DFT results

| compound | symmetry | functional | electrical resistivity of a square nanowire 8 nm wide at 300 K (r2SCAN) [μΩ-cm] |
|---|---|---|---|
| B4 Mg3 O1 | No. 166 | r²SCAN | 18.4 |
| Au2 Ca1 Si2 | No. 139 | r²SCAN | 25.7 |